compound; symmetry; system; theory; remark; result
Y2Si2O7(110)–Pt3Sn(111) interface; -; -; r2SCAN+rVV10; this method failed a lab check: a work of adhesion's change between two substrates; "work of separation 0.95 J/m²; work of adhesion (at most twice the metal's surface energy) 0.95 J/m²; contact angle 116 degrees"
Nb4GeC3; P63/mmc; -; r2SCAN; -; "permittivity at 633 nm (ε1) -2.4; permittivity at 633 nm (ε2) 27"
rhombohedral CdZn3S3Se; R3m; -; vdW-DF-cx; -; volume 22.1 Å³ per atom
orthorhombic strontium calcium zinc antimonide (SrCaZnSb2); Cmc21; 300 K; r2SCAN+rVV10; -; "frequency below which heat is carried (50%) 46 cm-1; frequency below which heat is carried (90%) 129 cm-1"
monoclinic CsUO3Cl; P21/m; -; r2SCAN; -; "rms displacement at 298 K (O, a) 0.143 Å; rms displacement at 298 K (O, b) 0.124 Å; rms displacement at 298 K (O, c) 0.158 Å; rms displacement at 298 K (Cl, a) 0.172 Å; rms displacement at 298 K (Cl, b) 0.136 Å; rms displacement at 298 K (Cl, c) 0.135 Å"
hexagonal strontium silver gold antimonide (Sr2AgAuSb2); P-6m2; -; r2SCAN+rVV10; -; "shear modulus 32.3 GPa; Young's modulus 80.7 GPa; Poisson ratio 0.25; density 7.19 g/cm³; hydrostatic bulk modulus 48.5 GPa; universal anisotropy index 0.52"
trigonal GaB2P2Sb; P3m1; -; MS0; -; mean electron mass 0.33 electron masses
orthorhombic cobalt tantalum sulfide (Co3Ta2S8); Pbam; -; r2SCAN; -; energy of formation -0.78 eV per atom
trigonal barium cerium zinc silicide (BaCeZn2Si2); P-3m1; -; r2SCAN; -; "electrons per atom (filled shells, Ba 5p) 6.0; band centre from the Fermi level (filled shells, Ba 5p) -13.87 eV; electrons per atom (filled shells, Ce 5d) 2.4; band centre from the Fermi level (filled shells, Ce 5d) -2.39 eV; electrons per atom (filled shells, Ce 4f) 1.1; band centre from the Fermi level (filled shells, Ce 4f) -0.39 eV"
rhombohedral Sb2SiTe4; R-3m; -; r2SCAN with spin–orbit coupling; The undoped crystal's own electrons and holes change the coefficient by 10 μV/K or more up to 10¹⁸ per cm³ at 300 K, up to 10¹⁹ at 600 K and up to 10²⁰ at 900 K, and the second set's often at heavier doping and lower temperature too. Those values hang on the gap, and on giving electrons and holes the same relaxation time. r2SCAN usually makes a gap too narrow. HSE06 gives these bands a gap of 0.13 eV; "undoped Seebeck coefficient (300 K) 52 μV/K; undoped Seebeck coefficient (600 K) 71 μV/K"
orthorhombic intermetallic LaY2Pt4; Immm; -; r2SCAN; -; bulk modulus 114 GPa
orthorhombic intermetallic BaMgAgAl2; Imm2; -; r2SCAN; -; "interband ε2 (3 eV) 12; interband ε2 (5 eV) 3.5"
Cs2CaCrBr6; C2/m; -; r2SCAN+U+rVV10; -; "energy above hull 16 meV/atom; density 4.08 g/cm³"
Ba5Mg; P4/mmm; -; r2SCAN; -; "nearest neighbours (Ba–Mg) 3.77 Å; nearest neighbours (Ba–Ba) 4.25 Å"
monoclinic Ba2P2S6; P21/c; 600 K; r2SCAN+rVV10; -; "lattice thermal conductivity within one 100 nm grain (a) 0.62 W/(m K); lattice thermal conductivity within one 100 nm grain (b) 0.48 W/(m K); lattice thermal conductivity within one 100 nm grain (c) 0.80 W/(m K)"
trigonal silver aluminum selenide (AgAlSe2); P3m1; under uniaxial strain of -0.75% in the [1-100] direction; HSE06; -; mean transverse strain 0.203 %
diamond cubic Si; Fd-3m; B on Si's site next to Bi on Si's site; HSE06; shallow levels aren't counted; only stable charge 0 e
hexagonal titanium chromium gallium carbide (TiCrGaC); P-6m2; -; r2SCAN; -; "site moments (Ti) -0.13 μB; site moments (Cr) 1.76 μB; site moments (C) -0.10 μB"
312 MAX phase Hf3SnC2; -; Sn-119 Mossbauer data; r2SCAN; -; "isomer shift against CaSnO3 or SnO2 (Sn) 2.01 mm/s; quadrupole splitting (Sn) 2.37 mm/s; field gradient Vzz (Sn) -28.6 ×10²¹ V/m²; field gradient's asymmetry (Sn) 0.00"
monoclinic yttrium tin silicide (Y3Sn2Si2); C2/m; -; r2SCAN; -; "nearest neighbours (Si–Si) 2.41 Å; nearest neighbours (Sn–Si) 2.65 Å; nearest neighbours (Y–Si) 2.94 Å"
monoclinic SrCdB2O5; C2/c; -; r2SCAN; -; "rms displacement along one axis at 298 K (Sr) 0.089 Å; rms displacement along one axis at 298 K (Cd) 0.085 Å; rms displacement along one axis at 298 K (B) 0.082 Å; rms displacement along one axis at 298 K (O) 0.098 Å"
orthorhombic intermetallic V6CrRh; Cmmm; -; r2SCAN; -; energy of formation -0.18 eV per atom
tetragonal nickel gallium aluminum oxide (NiGaAlO4); P4122; -; r2SCAN+U+rVV10; -; volume 9.6 Å³ per atom
cubic intermetallic Ca12AuZn6; Im-3; -; r2SCAN; -; magnetisation 0.013 T
triclinic V3OF11; P1; -; r2SCAN+U+rVV10; -; volume 11.9 Å³ per atom
RbAg3Te2; C2/m; -; r2SCAN+rVV10; -; "energy above hull 0.0 meV/atom; cohesive energy 3.01 eV/atom; density 6.55 g/cm³; formation energy with spin-orbit coupling -0.446 eV/atom"
triclinic intermetallic V5W2Cr2; P-1; -; r2SCAN; -; largest spin moment within a sphere 1.80 μB
orthorhombic intermetallic Ti12Ga3Sn; Pmmm; -; r2SCAN; -; "mean Bader charge (Ti) 0.59 e; mean Bader charge (Ga) -1.77 e; mean Bader charge (Sn) -1.81 e"
P21/c SrNb2O6(011) grown on Pmn21 Cu2CdSiS4(010); -; -; r2SCAN+rVV10 with HSE06 band edges; -; "valence offset (film less substrate) -1.56 eV; conduction offset (film less substrate) 0.594 eV"
Fd-3m ZnAl2S4(110)/Cmc21 K2S3(100) interface; -; -; r2SCAN+rVV10; -; "work of separation 0.619 J/m²; shortest distance across 2.37 Å; interface dipole 0.945 eV"
hexagonal ZnIn2S4; P-3m1; -; r2SCAN with spin–orbit coupling; The undoped crystal's own electrons and holes change the coefficient by 10 μV/K or more up to 10¹⁹ per cm³ at 600 K and up to 10²⁰ at 900 K, and the second set's often at heavier doping and lower temperature too. Those values, of which some even have their sign reversed, hang on the gap, and on giving electrons and holes the same relaxation time. r2SCAN usually makes a gap too narrow. HSE06 gives these bands a gap of 1.00 eV; "undoped Seebeck coefficient with scattering by density of states (300 K) -818 μV/K; undoped Seebeck coefficient with scattering by density of states (600 K) -403 μV/K; undoped Seebeck coefficient with scattering by density of states (900 K) -278 μV/K"
CdBr2/arsenene bilayer; -; -; r2SCAN+rVV10 with HSE06 band edges; this method failed a lab check: barrier for holes; hole barrier from the lower sheet into the upper 2.23 eV